First-principles data

1T-GeS2 [P-3m1] / rev-vdW-DF2 / unit cell volume (Z = 1): 59.58 Å³
IrCs₂Br₅ [P4/mmm, No. 123] / MACE-MPA-0 (machine-learned potential) / unit cell volume: 315.7 Å³ / number of formula units Z: 1
Sn₄AuIn₄Ni [C2, No. 5] / DFT-PBEsol / unit cell volume (20 atoms): 460.0 Å³
PbZnP₈ [P2₁/m, No. 11] / DFT-r2SCAN / unit cell volume (Z = 2): 427.6 Å³
PdZr₂Sb₃ [P4̄m2, No. 115] / SCAN / unit cell volume (Z = 1): 132.8 Å³ / volume per atom: 22.13 Å³
Li2NbOsO6 [R3] / DFT (LDA) / unit cell volume (hexagonal axes): 301.5 Å³ / number of atoms in the cell: 30
CuPd₇ [Fm3̄m, No. 225] / vdW-DF3-opt1 / unit cell volume: 461.5 Å³ / number of atoms in the cell: 32
Zn₄Ni₂Y [I4/mmm, No. 139] / DFT-r2SCAN / unit cell volume (14 atoms): 202.6 Å³
ScAl2Rh [P4/mmm] / DFT-PBEsol / unit cell volume (4 atoms): 63.18 Å³
Cs3RbAg2P2 [Pm] / r²SCAN+rVV10 / unit cell volume: 264.0 Å³ / number of formula units Z: 1
germanium diiodide (GeI₂) [R3̄, No. 148] / r²SCAN+D4 / unit cell volume (hexagonal axes): 1005 Å³ / number of formula units Z: 9
FeBa₂F₆ [I4/mmm, No. 139] / SevenNet-0 (machine-learned potential) / unit cell volume: 294.7 Å³ / number of atoms in the cell: 18
Ge2Sb2Se5 [Cm] / DFT-PBEsol / unit cell volume (Z = 2): 450.9 Å³
SnPbBa₂O₆ [C2/m, No. 12] / MACE-MPA-0 (machine-learned potential) / unit cell volume: 310.4 Å³ / number of formula units Z: 2
KB₂F₇ [C2, No. 5] / r²SCAN+rVV10 / unit cell volume: 316.2 Å³ / number of atoms in the cell: 20
BeCdSSe [P4̄m2, No. 115] / DFT-PBEsol / unit cell volume (8 atoms): 162.9 Å³ / volume per atom: 20.37 Å³
C11b NbSi2 [I4/mmm] / MACE-MPA-0 (machine-learned potential) / unit cell volume (6 atoms): 88.31 Å³
Fe₇Hf₄Si₆ [Im3̄m, No. 229] / DFT-r2SCAN / unit cell volume (34 atoms): 460.4 Å³ / volume per atom: 13.54 Å³
Li₂YBa [P4/mmm, No. 123] / SevenNet-l3i5 (machine-learned potential) / unit cell volume (Z = 1): 135.7 Å³
MoSi2-type Zr₂Cu / DFT-PBE / unit cell volume (6 atoms): 117.0 Å³
CoMnOsSi [F4̄3m, No. 216] / MACE-MPA-0 (machine-learned potential) / unit cell volume (Z = 4): 195.7 Å³
PbCuZr [P6₃/mmc, No. 194] / PET-OMat-S (machine-learned potential) / unit cell volume: 118.9 Å³ / number of atoms in the cell: 6
SnPtCa₂ [P4/mmm, No. 123] / DFT-PBEsol / unit cell volume: 94.74 Å³ / number of formula units Z: 1
Pt₉Ni₂Mg [P4/mmm, No. 123] / DFT-r2SCAN / unit cell volume: 174.6 Å³ / number of formula units Z: 1 / volume per atom: 14.55 Å³
NiBaC₂ [P4/mmm, No. 123] / r²SCAN+rVV10 / unit cell volume (4 atoms): 83.64 Å³
Mg₃Se₄ [P3̄m1, No. 164] / r²SCAN+rVV10 / unit cell volume (Z = 1): 153.5 Å³
B19 RhMo / LAK / unit cell volume: 60.52 Å³ / number of formula units Z: 2 / volume per atom: 15.13 Å³
Cu₃NiZr₄ [P4/mmm, No. 123] / r²SCAN+rVV10 / unit cell volume (Z = 1): 134.6 Å³ / volume per atom: 16.82 Å³
AuPtZr [I4mm, No. 107] / DFT-r2SCAN / unit cell volume: 108.3 Å³ / number of atoms in the cell: 6 / volume per atom: 18.05 Å³
PdNiSi [F4̄3m, No. 216] / DFT-PBE / unit cell volume (Z = 4): 170.1 Å³
PbGe2Si5 [Pmm2] / DFT-r2SCAN / unit cell volume (8 atoms): 182.4 Å³ / volume per atom: 22.80 Å³
Rh₂Mg₂Li₂B [I4/mmm, No. 139] / DFT-r2SCAN / unit cell volume: 226.4 Å³ / number of formula units Z: 2 / volume per atom: 16.17 Å³